Computed values

crystal  space group  theory  result
Ba2Bi2O2Se3  C2/m  PBEsol  energy of formation -1.56 eV per atom
LaRhIr2Al4  R-3m  r2SCAN  permittivity at 633 nm (ε1) 1.5; permittivity at 633 nm (ε2) 15
Bi2 Cl1 F5  Immm, No. 71  r²SCAN+rVV10  bulk modulus 77 GPa
lithium thallium cadmium selenide (LiTlCdSe3)  Cm, No. 8  r²SCAN+rVV10  mean Bader charge (Li) 0.88 e; mean Bader charge (Tl) 0.77 e; mean Bader charge (Cd) 0.80 e; mean Bader charge (Se) -0.81 e
strontium lead magnesium hydride (SrPbMgH6)  P3m1, No. 156  N12  energy of formation 0.07 eV per atom
calcium yttrium arsenide (CaY2As2)  P4/mbm, No. 127  r2SCAN  bulk modulus 70 GPa
CuAu(101) bonded to NiGe(111)  -  r²SCAN+rVV10  work of separation 2.36 J/m²; work of adhesion (at most twice the metal's surface energy) 2.36 J/m²; spacing 1.90 Å
B1 Bi1 O3  P2_1/c, No. 14  r2SCAN  elastic constant (C11) 128 GPa; elastic constant (C12) 31.9 GPa; elastic constant (C13) 44.1 GPa; elastic constant (C22) 118 GPa; elastic constant (C23) 52.7 GPa; elastic constant (C33) 73.7 GPa
CaIr4Si3  P4/mmm  r2SCAN  calculated band gap 0.00 eV
Ba2SnPbO6  R3  PBEsol  mean electronic relative permittivity 4.559; long-wavelength refractive index (mean over directions) 2.135; birefringence (extraordinary less ordinary index) -0.146
Cl2 Se1 Zn2  P-3m1, No. 164  HSE06+D3  density 4.470 g/cm³; mean distance to the nearest neighbour 2.520 Å; lattice constant a 3.660 Å; lattice constant c 8.988 Å; mean distance from the Se site to its 6 nearest neighbours 2.627 Å
cesium potassium sodium telluride (CsKNa2Te2)  P-3m1, No. 164  PET-OMAD-S+D3(BJ) (machine-learned potential)  lowest optical phonon at the zone centre (negative if imaginary) 56.09 cm⁻¹